Simulation summary

According to PBEsol+DMFT at 600 K with a fixed double counting, V4Mn3Cu (space group Im-3m) (double counting: fixed, kelvin: 600) has a magnetic-ion character at the poorer band edge in DMFT, set to 0 if gapless or if a wide band determines the gap of 0.0 % and a mean long-time local moment on manganese in dynamical mean-field theory of 0.2 μB.